Computed values

MnWCo3 (Cc) was studied in PET-OMat-S (machine-learned potential), where its conventional cell volume (Z = 4) equals 240.4 Å³.
spinel Sn3N4 was studied in HSE06, where its unit-cell volume equals 728.6 Å³ and its number of atoms in the cell equals 56.
KB2BiO6 (R-3) was studied in PBEsol, where its volume of the conventional unit cell (hexagonal axes, Z = 3) equals 406.1 Å³ and its volume per atom equals 13.54 Å³.
Within PBEsol, CaGa2SnO6 (R-3) is found to have a unit cell volume (hexagonal axes, 30 atoms) of 387.8 Å³.
Within PBE, CaGdBi (P63/mmc) is found to have a unit cell volume (6 atoms) of 182.5 Å³ and a volume per atom of 30.41 Å³.
rock-salt CsF (Fm-3m) was studied in vdW-DF-cx, where its volume of the unit cell (8 atoms) equals 214.9 Å³ and its volume per atom equals 26.86 Å³.
Within PBE, hexagonal perovskite Ba5Ta4O15 is found to have a unit-cell volume (24 atoms) of 352.8 Å³.
Within r²SCAN, RbAu2 (Fd-3m) is found to have a unit cell volume of 573.8 Å³ and a number of formula units Z of 8.